r2SCAN predicts that V4GaAlN2 [P-6m2] has a calculated energy gap of 0.00 eV.
HSE06 gives LiAl5S8 [F-43m] a calculated energy gap of 3.15 eV.
HSE06 predicts that Ba2BiI [R-3m] has a calculated energy gap of 1.51 eV.
HSE06 predicts that Ba3SrO4 [Cmmm] has a calculated energy gap of 3.39 eV.
r2SCAN+SOC gives Rb2CsKAg4Se4 [C2/m] (using the Rb2CsKAg4Te4 cell parameters) a calculated energy gap of 0.44 eV.
PBE0 predicts that Na3AlP2 [Ibam] has a calculated energy gap of 2.83 eV.
M05 predicts that ScGaN2 [P-3m1] has a calculated energy gap of 2.31 eV.
PBEsol gives SrYAl2Ga2 [Imm2] a calculated energy gap of 0.00 eV.
HSE06 predicts that MgTa2Sn [P4/mmm] has a calculated energy gap of 0.00 eV.
HSE06 gives Na3La3S3Te2Se [Cm] a calculated energy gap of 2.59 eV.
WC gives B2NP [R3m] (ε_biax = +4.5% in the (10-10) plane, all other strains zero) a calculated energy gap of 0.00 eV.
HSE06 predicts that FeRu2(CO)6Cl6·8H2O [P-1] has a calculated energy gap of 2.78 eV.